First-principles data

SrCo2GaN (Cmcm) by HSE06 → calculated band gap Eg 0.0 eV
NiFBr (P21/m) by HISS → calculated band gap Eg 4.1 eV
NiAs-type scandium monotelluride, under uniaxial strain of -1.6% in the [11-20] direction by HSE06 → calculated band gap Eg 0.0 eV
delta-germanium disulfide (I41/acd) by HSE06 → calculated band gap Eg 3.4 eV [expt.: GeS2 (phase not stated): band gap = 3.4 eV]